Simulation summary

SrLa2SnO6 (strontium lanthanum tin oxide) (R-3)
functional: r²SCAN
B/G ratio: 2.00
P-wave velocity VP: 5.16 km/s
speed of sound (transverse waves): 2.83 km/s
average sound velocity: 3.15 km/s
ΘD: 375 K
minimum lattice thermal conductivity κ_min: 0.96 W/mK

Ca-Ir-Au-Ga compound Ca2IrAu3Ga4 (P-4m2)
functional: r²SCAN
remark: metallic, and in good metals electrons carry most of the heat
B/G ratio: 2.85
P-wave velocity VP: 3.86 km/s
speed of sound (transverse waves): 1.89 km/s
average sound velocity: 2.12 km/s
ΘD: 235 K
minimum lattice thermal conductivity κ_min: 0.59 W/mK

ordered Ta0.5Nb1.5Ni (Fmm2)
functional: r²SCAN
remark: metallic, and in good metals electrons carry most of the heat
B/G ratio: 2.90
P-wave velocity VP: 5.47 km/s
speed of sound (transverse waves): 2.66 km/s
average sound velocity: 2.99 km/s
ΘD: 356 K
minimum lattice thermal conductivity κ_min: 0.96 W/mK

Y2In3Si2 (yttrium indium silicide) (C2/m)
functional: r²SCAN
remark: metallic, and in good metals electrons carry most of the heat
B/G ratio: 1.64
P-wave velocity VP: 4.62 km/s
speed of sound (transverse waves): 2.68 km/s
average sound velocity: 2.97 km/s
ΘD: 314 K
minimum lattice thermal conductivity κ_min: 0.70 W/mK

Ba2Sb2O2Se3 (C2/m)
functional: r2SCAN+rVV10
B/G ratio: 1.72
P-wave velocity VP: 3.58 km/s
speed of sound (transverse waves): 2.05 km/s
average sound velocity: 2.28 km/s
ΘD: 230 K
minimum lattice thermal conductivity κ_min: 0.49 W/mK

MnCu4Zn3 (R-3m)
functional: r²SCAN
remark: metallic, and in good metals electrons carry most of the heat
B/G ratio: 3.37
P-wave velocity VP: 4.65 km/s
speed of sound (transverse waves): 2.14 km/s
average sound velocity: 2.41 km/s
ΘD: 309 K
minimum lattice thermal conductivity κ_min: 0.92 W/mK

BaMnAl4 (Pmma)
functional: r²SCAN
remark: metallic, and in good metals electrons carry most of the heat
B/G ratio: 1.29
P-wave velocity VP: 5.07 km/s
speed of sound (transverse waves): 3.13 km/s
average sound velocity: 3.45 km/s
ΘD: 369 K
minimum lattice thermal conductivity κ_min: 0.81 W/mK

Cu5(SeO3)4Cl2 (P21/c)
functional: r²SCAN
B/G ratio: 1.89
P-wave velocity VP: 3.85 km/s
speed of sound (transverse waves): 2.14 km/s
average sound velocity: 2.39 km/s
ΘD: 288 K
minimum lattice thermal conductivity κ_min: 0.75 W/mK

Ca-Pt-Au compound Ca5Pt4Au (P4/mmm)
functional: r²SCAN
remark: metallic, and in good metals electrons carry most of the heat
B/G ratio: 2.24
P-wave velocity VP: 3.56 km/s
speed of sound (transverse waves): 1.88 km/s
average sound velocity: 2.10 km/s
ΘD: 226 K
minimum lattice thermal conductivity κ_min: 0.53 W/mK

Rb2FeF5 (rubidium iron fluoride) (Pnma)
functional: r2SCAN+U
B/G ratio: 1.75
P-wave velocity VP: 3.99 km/s
speed of sound (transverse waves): 2.27 km/s
average sound velocity: 2.52 km/s
ΘD: 296 K
minimum lattice thermal conductivity κ_min: 0.73 W/mK

MgPtSi2 (magnesium platinum silicide) (P21/m)
functional: r²SCAN
remark: metallic, and in good metals electrons carry most of the heat
B/G ratio: 2.87
P-wave velocity VP: 5.04 km/s
speed of sound (transverse waves): 2.46 km/s
average sound velocity: 2.76 km/s
ΘD: 322 K
minimum lattice thermal conductivity κ_min: 0.85 W/mK

Ba5In5Si (barium indium silicide) (P-6m2)
functional: r²SCAN
remark: metallic, and in good metals electrons carry most of the heat
B/G ratio: 2.24
P-wave velocity VP: 2.96 km/s
speed of sound (transverse waves): 1.57 km/s
average sound velocity: 1.75 km/s
ΘD: 159 K
minimum lattice thermal conductivity κ_min: 0.31 W/mK

Mg2PdF8 (magnesium palladium fluoride) (C2/m)
functional: r²SCAN
B/G ratio: 2.46
P-wave velocity VP: 5.50 km/s
speed of sound (transverse waves): 2.82 km/s
average sound velocity: 3.16 km/s
ΘD: 416 K
minimum lattice thermal conductivity κ_min: 1.2 W/mK

half-Heusler TaIrGe
functional: r²SCAN
B/G ratio: 2.52
P-wave velocity VP: 4.89 km/s
speed of sound (transverse waves): 2.49 km/s
average sound velocity: 2.79 km/s
ΘD: 318 K
minimum lattice thermal conductivity κ_min: 0.80 W/mK

PrNiO3 (praseodymium nickel oxide) (R-3c)
functional: r2SCAN+U
remark: metallic, and in good metals electrons carry most of the heat
B/G ratio: 2.10
P-wave velocity VP: 6.34 km/s
speed of sound (transverse waves): 3.42 km/s
average sound velocity: 3.82 km/s
ΘD: 509 K
minimum lattice thermal conductivity κ_min: 1.5 W/mK

NiPtO4 (Cmmm)
functional: r2SCAN+U
B/G ratio: 2.48
P-wave velocity VP: 5.76 km/s
speed of sound (transverse waves): 2.95 km/s
average sound velocity: 3.30 km/s
ΘD: 450 K
minimum lattice thermal conductivity κ_min: 1.4 W/mK

CaIr(BO3)2 (R-3)
functional: r²SCAN
B/G ratio: 2.58
P-wave velocity VP: 6.26 km/s
speed of sound (transverse waves): 3.16 km/s
average sound velocity: 3.55 km/s
ΘD: 481 K
minimum lattice thermal conductivity κ_min: 1.5 W/mK

Co(VO)2(PO4)2 (P21/c)
functional: r2SCAN+U
B/G ratio: 1.86
P-wave velocity VP: 7.02 km/s
speed of sound (transverse waves): 3.93 km/s
average sound velocity: 4.38 km/s
ΘD: 579 K
minimum lattice thermal conductivity κ_min: 1.6 W/mK

Y4Pd2Zn (R-3m)
functional: r²SCAN
remark: metallic, and in good metals electrons carry most of the heat
B/G ratio: 2.88
P-wave velocity VP: 4.07 km/s
speed of sound (transverse waves): 1.99 km/s
average sound velocity: 2.23 km/s
ΘD: 229 K
minimum lattice thermal conductivity κ_min: 0.53 W/mK

Ba4TeSeS2 (P2/m)
functional: r2SCAN+rVV10
B/G ratio: 1.75
P-wave velocity VP: 3.90 km/s
speed of sound (transverse waves): 2.22 km/s
average sound velocity: 2.47 km/s
ΘD: 222 K
minimum lattice thermal conductivity κ_min: 0.43 W/mK

BaBSe3 (P21/c)
functional: r2SCAN+rVV10
B/G ratio: 2.38
P-wave velocity VP: 3.10 km/s
speed of sound (transverse waves): 1.61 km/s
average sound velocity: 1.80 km/s
ΘD: 179 K
minimum lattice thermal conductivity κ_min: 0.39 W/mK

RhSF (P3m1)
functional: r2SCAN+rVV10
B/G ratio: 1.68
P-wave velocity VP: 4.29 km/s
speed of sound (transverse waves): 2.47 km/s
average sound velocity: 2.74 km/s
ΘD: 332 K
minimum lattice thermal conductivity κ_min: 0.85 W/mK

Ta3WSeS7 (R3m)
functional: r2SCAN+rVV10
remark: metallic, and in good metals electrons carry most of the heat
B/G ratio: 1.61
P-wave velocity VP: 3.72 km/s
speed of sound (transverse waves): 2.17 km/s
average sound velocity: 2.41 km/s
ΘD: 266 K
minimum lattice thermal conductivity κ_min: 0.62 W/mK

TiV2O6 (titanium vanadium oxide) (C2/m)
functional: r2SCAN+U
B/G ratio: 4.13
P-wave velocity VP: 6.90 km/s
speed of sound (transverse waves): 2.95 km/s
average sound velocity: 3.34 km/s
ΘD: 428 K
minimum lattice thermal conductivity κ_min: 1.3 W/mK

Ca-Au-Ga compound Ca5Au4Ga (P4/mmm)
functional: r²SCAN
remark: metallic, and in good metals electrons carry most of the heat
B/G ratio: 2.12
P-wave velocity VP: 3.40 km/s
speed of sound (transverse waves): 1.83 km/s
average sound velocity: 2.04 km/s
ΘD: 212 K
minimum lattice thermal conductivity κ_min: 0.48 W/mK

Sr2Pt4Zn3Si (strontium platinum zinc silicide) (P-4m2)
functional: r²SCAN
remark: metallic, and in good metals electrons carry most of the heat
B/G ratio: 4.10
P-wave velocity VP: 3.70 km/s
speed of sound (transverse waves): 1.59 km/s
average sound velocity: 1.80 km/s
ΘD: 200 K
minimum lattice thermal conductivity κ_min: 0.53 W/mK

Nb-Pd-Au compound NbPd6Au (P4/mmm)
functional: r²SCAN
remark: metallic, and in good metals electrons carry most of the heat
B/G ratio: 2.74
P-wave velocity VP: 4.74 km/s
speed of sound (transverse waves): 2.35 km/s
average sound velocity: 2.63 km/s
ΘD: 315 K
minimum lattice thermal conductivity κ_min: 0.85 W/mK

La-Y-Al compound LaYAl2 (Fm-3m)
functional: r²SCAN
remark: metallic, and in good metals electrons carry most of the heat
B/G ratio: 1.59
P-wave velocity VP: 4.80 km/s
speed of sound (transverse waves): 2.81 km/s
average sound velocity: 3.11 km/s
ΘD: 315 K
minimum lattice thermal conductivity κ_min: 0.67 W/mK

CsZnInCl4 (cesium zinc indium chloride) (P21/m)
functional: r2SCAN+rVV10
B/G ratio: 2.84
P-wave velocity VP: 2.62 km/s
speed of sound (transverse waves): 1.28 km/s
average sound velocity: 1.44 km/s
ΘD: 139 K
minimum lattice thermal conductivity κ_min: 0.30 W/mK

CrN (chromium(III) nitride) (I41md)
functional: r²SCAN
remark: metallic, and in good metals electrons carry most of the heat
B/G ratio: 1.09
P-wave velocity VP: 8.78 km/s
speed of sound (transverse waves): 5.64 km/s
average sound velocity: 6.19 km/s
ΘD: 913 K
minimum lattice thermal conductivity κ_min: 2.7 W/mK

LaY2MgN (P4/mmm)
functional: r²SCAN
remark: metallic, and in good metals electrons carry most of the heat
B/G ratio: 1.51
P-wave velocity VP: 5.20 km/s
speed of sound (transverse waves): 3.08 km/s
average sound velocity: 3.41 km/s
ΘD: 348 K
minimum lattice thermal conductivity κ_min: 0.74 W/mK

Mn3(PO4)2 (trimanganese bis(orthophosphate)) (P21/c)
functional: r2SCAN+U
B/G ratio: 2.47
P-wave velocity VP: 6.07 km/s
speed of sound (transverse waves): 3.12 km/s
average sound velocity: 3.49 km/s
ΘD: 453 K
minimum lattice thermal conductivity κ_min: 1.3 W/mK